Calculated properties

Q: What does DFT (r2SCAN) give for NbIn [I4/mmm]?
A: The magnitude of C_Q(In) is 277 MHz and the maximum indium nuclear quadrupole resonance (NQR) frequency is 43.9 MHz.

Q: What does DFT (r2SCAN) give for zinc-blende Si₀.₅Ge₀.₅ (+1% uniaxial strain along [001])?
A: The volume per atom is 21 Å³ per atom.

Task: estimate the DFT (PBEsol) result for cubic sodium hydride [Fm3̄m, No. 225].
Answer: ρ 1.449 g cm⁻³, mean nearest-neighbour distance 2.396 Å, unit-cell edge length a 4.792 Å and mean distance d_avg of the 6 nearest atoms from the Na site 2.396 Å
Measurements on it find a density of 1.38 g/cm³ (rock salt, direct determination) and a = 4.89 Å (rock salt).

Q: What does DFT (r2SCAN) give for hexagonal lanthanum aluminum germanide [P6₃/mmc, No. 194]?
A: The average Bader charge of La is 1.34 e, the average Bader charge of Al is 0.95 e and the average Bader charge of Ge is -2.29 e.

Task: estimate the r2SCAN+rVV10 result for Si–Zr–Al–O glass (22.2 at.% Si, 6.8 at.% Zr, 5.1 at.% Al and 65.8 at.% O) (remark: a learned potential made the glass).
Answer: mass density 2.865 g cm⁻³, E 73.104 GPa, mean coordination of the cations 4.333, average bond length d_avg 1.761 Å and ΔE_f -3.087 eV per atom

Task: estimate the r2SCAN+rVV10 result for monoclinic NpZn₂I₈ [C2/m, No. 12].
Answer: average Bader charge of Zn 0.79 e, average Bader charge of Np 1.89 e and average Bader charge of I -0.43 e

Q: What does r2SCAN with HSE06 band edges give for antisite Mg on the Nb sublattice in monoclinic NbMg₂N₃ [C2/c, No. 15]?
A: The number of unpaired spins in charge state -2 is 1 and the number of unpaired spins in charge state -3 is 0.00.

Q: What does hybrid DFT (HSE06) give for Ge on As's site in SbAsTeSe2 [R3m]?
A: The ε(0/-1) − E_v is 0.00 eV and the E_c − ε(0/-1) is 0.48 eV.